r2SCAN+rVV10 predicts that CsEuHgTe3 (Cmcm) has a Fermi-level density of states g(E$_{F}$) in the presence of SOC of 0.65 per eV per atom. r2SCAN+rVV10 predicts that amorphous Sb40Se52Te8 (remark: a learned potential made the glass) has a harmonic specific heat at 100 K of 0.195 kJ/(kg K), a harmonic specific heat at 150 K of 0.221 kJ/(kg K), a harmonic specific heat at 200 K of 0.232 kJ/(kg K), a harmonic specific heat at 250 K of 0.238 kJ/(kg K), a harmonic specific heat at 300 K of 0.242 kJ/(kg K) and a harmonic specific heat at 400 K of 0.245 kJ/(kg K). r2SCAN with HSE06 band edges predicts that a missing Ti atom (v$_\text{Ti}$) in barium magnesium titanium nitride (BaMg$_{3}$TiN$_{4}$) (Cm) (remark: further charges may be stable) has a luminescence band width at 300 K for capture of an electron by the defect with charge -2 of 0.44 eV. r2SCAN+rVV10 predicts that K$_{3}$Gd(C$_{2}$O$_{4}$)$_{3}$·3H$_{2}$O (P-1) has a site-projected magnetic moment of Gd of 6.90 μB. r2SCAN+rVV10 with HSE06 band edges gives CdTe(111)B [F-43m]/Al$_{2}$O$_{3}$(0001) [R-3c], lattice match 2 a barrier height for holes going from the film to the substrate of 1.25 eV and a barrier height for electrons going from the substrate to the film of -5.66 eV. HSEsol gives C28H12F4N4O2S2 (P-1) (at 3 GPa) a computed band gap of 0.76 eV. r2SCAN+rVV10 gives C$_{11}$H$_{15}$N$_{5}$OS$_{2}$ (P-1) a N 2p orbital occupancy per atom of 3.4, a mean energy of the filled nitrogen 2p states measured from the valence band edge of -3.93 eV, a S 3p orbital occupancy per atom of 3.8 and a mean energy of the filled sulfur 3p states measured from the valence band edge of -3.17 eV. DFT-r2SCAN gives Ti10CuSn7 (P-31m) a partial DOS of Ti 3d states at E$_{F}$ per eV and Ti atom of 1.04, a partial DOS of Cu 3d states at E$_{F}$ per eV and Cu atom of 0.14, a partial DOS of Sn 5s states at E$_{F}$ per eV and Sn atom of 0.008 and a partial DOS of Sn 5p states at E$_{F}$ per eV and Sn atom of 0.092. DFT-r2SCAN predicts that Sr2CuO2Br (R-3m) has a computed band gap of 2.85 eV. DFT-HSE06 predicts that B$_\text{i}$ migration in zinc selenide (ZnSe) (1+ charge state) has a migration barrier for 3D percolation of 0.79 eV. DFT-r2SCAN gives NASICON-type Ti$_{2}$(PO$_{4}$)$_{3}$ a partial DOS of Ti 3d states at E$_{F}$ per eV and Ti atom of 0.031, a partial DOS of P 3p states at E$_{F}$ per eV and P atom of 0.004 and a partial DOS of O 2p states at E$_{F}$ per eV and O atom of 0.60. DFT-PBEsol predicts that HfTiN$_{2}$O (I4mm) ((110)-plane biaxial strain: -1.6%) (remark: doubtful) has an ε$_{∞}$ (isotropic average) of 7.694 and a long-wavelength refractive index n$_{∞}$ averaged over polarisation directions of 2.774. mBEEF gives Ga substituting for Si (site 5 of 6) in SnSi6C2Ge5 (R3m) (1 in 18) a D(E) averaged from about 0.4 eV below to about 0.4 eV above E$_{F}$ of 0.085 states/eV per atom. DFT-r2SCAN predicts that ScIrPdIn intermetallic (F-43m) has a computed SOC-corrected band gap of 0.00 eV. r2SCAN+U gives Tl2MnCrF6 (I4/mmm) a formation energy relative to the convex hull of 25 meV/atom, a crystallographic density D$_{x}$ of 6.81 g cm⁻³ and a formation energy with SOC of -2.457 eV atom⁻¹. r2SCAN+rVV10 predicts that anti-PbCl2-type Rb$_{2}$Te (300 K) has an a-axis κ$_{ph}$ within one 100 nm crystallite of 0.41 W/m-K, a κ$_{L}$ along b in a single 100 nm grain of 0.38 W/m-K and an intragrain lattice thermal conductivity along c for a grain size of 100 nm of 0.44 W/m-K. DFT-r2SCAN gives CaY2Zn2 (Cmcm) a resistivity–mean free path product along the worst axis of 43.5 ×10⁻¹⁶ Ω m². r2SCAN+rVV10 gives a-Hf$_{14.6}$Zr$_{14.6}$Y$_{7.3}$O$_{51.4}$N$_{12.1}$ (remark: a learned potential made the glass) a dens. of 7.196 g cm⁻³, a Young's modulus of 132.341 GPa, an average cation coordination number of 6.252, a bond length averaged over all bonds of 2.176 Å and a formation energy per atom of -3.313 eV atom⁻¹. DFT-PBEsol gives Sn6Ge7Pb3 (Pm) (at 2 GPa) a D(E) averaged from about 0.4 eV below to about 0.4 eV above E$_{F}$ of 0.214 states/eV per atom. DFT-r2SCAN gives La$_{2}$PdCu$_{3}$ intermetallic (Fmmm) an a-axis lattice constant of 7.742 Å, a lattice parameter b of 8.683 Å and a unit-cell edge length c of 15.06 Å. DFT-r2SCAN gives CaGaSi (P63/mmc) an absorptive part of the interband relative permittivity at 3 eV of 14 and an absorptive part of the interband relative permittivity at 5 eV of 7.6. DFT-r2SCAN predicts that lanthanum nickel silicide (La$_{3}$Ni$_{9}$Si$_{2}$) (Immm) has an ω$_{p}$ of 2.90 eV, a Fermi velocity v$_{F}$ (rms) of 2.82 ×10⁵ m/s, an interconnect figure of merit ρλ of 17.6 ×10⁻¹⁶ Ω m², a smallest principal plasma frequency of 1.84 eV, a maximum plasma energy ħω_p of 3.58 eV and a resistivity–mean free path product along the best axis of 11.3 ×10⁻¹⁶ Ω m². DFT-r2SCAN predicts that CrB-type NbB (Cmcm) has a mean linear thermal expansivity at 100 K of 1.6 10⁻⁶/K, a mean linear thermal expansivity at 200 K of 3.8 10⁻⁶/K, a mean linear thermal expansivity at 300 K of 5.0 10⁻⁶/K, a mean linear thermal expansivity at 400 K of 5.7 10⁻⁶/K, a mean linear thermal expansivity at 500 K of 6.1 10⁻⁶/K and a mean linear thermal expansivity at 700 K of 6.4 10⁻⁶/K. In the lab, it shows a linear thermal expansion coefficient of 12.9 10⁻⁶/K (δ, CrB type). DFT-r2SCAN gives AuSc$_{4}$TeSe$_{2}$ (P2/m) a computed band gap of 0.00 eV.